Calculations on rhombohedral Ir$_2$CoAl$_4$ (space group R-3m) with r²SCAN+rVV10 yield a cell volume (hexagonal axes, Z = 3) of 298.0 Å³ and a volume per atom of 14.19 Å³.
Calculations on orthorhombic Sr$_3$Sn$_2$S$_7$ (space group Pbam) with r²SCAN yield a cell volume of 593.8 Å³ and a number of formula units Z of 2.
Calculations on NiRhH2 (space group I41/amd) with GGA-PBEsol yield a cell volume of 114.7 Å³, a number of formula units Z of 4 and a volume per atom of 7.170 Å³.
With revTPSS, we obtain for In5PSb4 (space group R3m) a cell volume (hexagonal axes, 30 atoms) of 995.8 Å³ and a volume per atom of 33.19 Å³.
With PET-OMat-S (machine-learned potential), we obtain for rhombohedral ordered GaTe$_{0.5}$S$_{0.5}$ (space group R-3m) a cell volume (hexagonal axes) of 267.0 Å³, a number of atoms in the cell of 12 and a volume per atom of 22.25 Å³.
With r²SCAN, we obtain for monoclinic RbIBr (space group C2/m) a cell volume of 550.0 Å³ and a number of atoms in the cell of 12.
With MACE-MPA-0 (machine-learned potential), we obtain for Pb2P3O10 (space group Cm) a cell volume (30 atoms) of 438.1 Å³.
Calculations on hexagonal TeS (space group P6$_3$mc) with r²SCAN yield a cell volume of 159.4 Å³, a number of formula units Z of 2 and a volume per atom of 39.86 Å³.